DFT results

We ran r2SCAN meta-GGA on ZrMoN2 (space group P-3m1) and found that its cell volume V is 44.32 Å³ and its number of atoms in the cell is 4. When rhombohedral BiFeO3 (space group R3c) is calculated with revPBE+D3, the cell volume V (hexagonal axes) is 372.9 Å³ and the number of formula units Z is 6. We ran r2SCAN meta-GGA on La$_7$Ir$_2$Sn$_2$ (space group Imm2, No. 44) and found that its cell volume V is 686.2 Å³ and its number of formula units Z is 2. When PbGeSi14 (space group P-42m) is calculated with GFN1-xTB (tight binding), the cell volume V (Z = 1) is 370.0 Å³. We ran PET-OMat-S (machine-learned potential) on Sc$_2$Mn$_2$Fe$_3$CoC$_2$ (space group Fmmm, No. 69) and found that its cell volume V is 457.4 Å³, its number of formula units Z is 4 and its volume per atom is 11.44 Å³. When MgCd2STeSe (space group C2/c) is calculated with DFT (PBEsol), the cell volume V is 545.1 Å³, the number of formula units Z is 4 and the volume per atom is 22.71 Å³. When MgB$_2$H$_8$ (space group P$\bar{3}$m1, No. 164) is calculated with rev-vdW-DF2, the cell volume V (Z = 1) is 99.64 Å³. When MoPdSi2 (space group P4/mmm) is calculated with DFT (PBE), the cell volume V (4 atoms) is 56.76 Å³. We ran PET-OMat-S (machine-learned potential) on PbCdSn$_2$S$_4$ (space group C2/m, No. 12) and found that its cell volume V (Z = 2) is 398.4 Å³. We ran SevenNet-l3i5 (machine-learned potential) on Y$_3$Sc$_2$In$_2$N$_7$ (space group I4/mmm, No. 139) and found that its cell volume V (28 atoms) is 378.1 Å³ and its volume per atom is 13.50 Å³. When Sr$_2$TiBiO$_6$ (space group R$\bar{3}$, No. 148) is calculated with MACE-MPA-0 (machine-learned potential), the cell volume V (hexagonal axes) is 425.9 Å³ and the number of atoms in the cell is 30. When Pb2CdSTe2 (space group P-3m1) is calculated with PET-MAD-S 1.6 (machine-learned potential), the cell volume V is 179.3 Å³, the number of atoms in the cell is 6 and the volume per atom is 29.88 Å³. When EuSrTi2O6 (space group I-42m) is calculated with PET-OMat-S (machine-learned potential), the cell volume V is 243.3 Å³ and the number of atoms in the cell is 20. When MgSi$_7$P$_{10}$ (space group P1, No. 1) is calculated with r2SCAN meta-GGA, the cell volume V (Z = 1) is 376.6 Å³. We ran DFT (PBEsol) on Ag$_4$In$_2$SbAsSe$_8$ (space group Cm, No. 8) and found that its cell volume V (32 atoms) is 863.5 Å³. We ran MACE-MPA-0 (machine-learned potential) on WIr$_3$ (space group Pm$\bar{3}$m, No. 221) and found that its cell volume V is 58.68 Å³ and its number of formula units Z is 1.